First-principles data

Ca5Sn2Te2 (Cmce, no. 64); r2SCAN+rVV10 shifted to the HSE06 gap; computed offset of the absorption onset above the band gap: 0.17 eV; lowest photon energy with direct absorption coefficient α_dir ≥ 10 μm⁻¹: 1.63 eV; direct absorption coefficient at 589 nm: 53 per μm; ideal solar cell efficiency for a 0.5 μm thick absorber with direct absorption only: 28.6 %
PuRuF6 (P-1, no. 2); r2SCAN shifted to the HSE06 gap; computed offset of the absorption onset above the band gap: 0.04 eV; lowest photon energy with direct absorption coefficient α_dir ≥ 10 μm⁻¹: 2.52 eV; direct absorption coefficient at 589 nm: 0.00 per μm; ideal solar cell efficiency for a 0.5 μm thick absorber with direct absorption only: 10.7 %
La3BeScS7 (P63); r2SCAN shifted to the HSE06 gap; computed offset of the absorption onset above the band gap: 0.06 eV; lowest photon energy with direct absorption coefficient α_dir ≥ 10 μm⁻¹: 3.50 eV; direct absorption coefficient at 589 nm: 1.8 per μm; ideal solar cell efficiency for a 0.5 μm thick absorber with direct absorption only: 19.2 %
Ga2Te2IBr (Cm, no. 8); r2SCAN shifted to the HSE06 gap + SOC; computed offset of the absorption onset above the band gap: 0.68 eV; lowest photon energy with direct absorption coefficient α_dir ≥ 10 μm⁻¹: 3.09 eV; direct absorption coefficient at 589 nm: 0.99 per μm; ideal solar cell efficiency for a 0.5 μm thick absorber with direct absorption only: 14.5 %
CrTcO4Cl (P-1, no. 2); r2SCAN+U shifted to the HSE06 gap; computed offset of the absorption onset above the band gap: 0.13 eV; lowest photon energy with direct absorption coefficient α_dir ≥ 10 μm⁻¹: 2.12 eV; direct absorption coefficient at 589 nm: 8.9 per μm; ideal solar cell efficiency for a 0.5 μm thick absorber with direct absorption only: 23.1 %
Ba4Bi2S (I4/mmm, no. 139); r2SCAN shifted to the HSE06 gap + SOC; computed offset of the absorption onset above the band gap: 0.12 eV; lowest photon energy with direct absorption coefficient α_dir ≥ 10 μm⁻¹: 1.22 eV; direct absorption coefficient at 589 nm: 30 per μm; ideal solar cell efficiency for a 0.5 μm thick absorber with direct absorption only: 17.7 %
Ba4TeSe3 (I4/mmm, no. 139); r2SCAN+rVV10 shifted to the HSE06 gap; computed offset of the absorption onset above the band gap: 0.19 eV; lowest photon energy with direct absorption coefficient α_dir ≥ 10 μm⁻¹: 3.12 eV; direct absorption coefficient at 589 nm: 0.00 per μm; ideal solar cell efficiency for a 0.5 μm thick absorber with direct absorption only: 7.1 %
Ca6N3IF2 (P-3m1, no. 164); r2SCAN shifted to the HSE06 gap; computed offset of the absorption onset above the band gap: 0.36 eV; lowest photon energy with direct absorption coefficient α_dir ≥ 10 μm⁻¹: 3.55 eV; direct absorption coefficient at 589 nm: 0.00 per μm; ideal solar cell efficiency for a 0.5 μm thick absorber with direct absorption only: 4.7 %
AgCuBr6 (P-1, no. 2); r2SCAN+rVV10 shifted to the HSE06 gap; computed offset of the absorption onset above the band gap: 0.10 eV; lowest photon energy with direct absorption coefficient α_dir ≥ 10 μm⁻¹: 1.22 eV; ideal solar cell efficiency for a 0.5 μm thick absorber with direct absorption only: 29.7 %
LiTaO2 (P63/mmc, no. 194); r2SCAN shifted to the HSE06 gap; computed offset of the absorption onset above the band gap: 0.00 eV; lowest photon energy with direct absorption coefficient α_dir ≥ 10 μm⁻¹: 2.98 eV; direct absorption coefficient at 589 nm: 0.00 per μm; ideal solar cell efficiency for a 0.5 μm thick absorber with direct absorption only: 8.6 %
RbIn2Sn2Cl7 (Imm2); r2SCAN+rVV10 shifted to the HSE06 gap; computed offset of the absorption onset above the band gap: 0.01 eV; lowest photon energy with direct absorption coefficient α_dir ≥ 10 μm⁻¹: 2.75 eV; direct absorption coefficient at 589 nm: 0.00 per μm; ideal solar cell efficiency for a 0.5 μm thick absorber with direct absorption only: 14.9 %
MoN2F4 (P-1, no. 2); r2SCAN+U+rVV10 shifted to the HSE06 gap; computed offset of the absorption onset above the band gap: 0.03 eV; direct absorption coefficient at 589 nm: 0.00 per μm; ideal solar cell efficiency for a 0.5 μm thick absorber with direct absorption only: 3.0 %